DFT results

[r2SCAN meta-GGA] CsLi6BiO6 (space group R-3m): unit-cell volume (hexagonal axes, 42 atoms) = 467.9 Å³, volume per atom = 11.14 Å³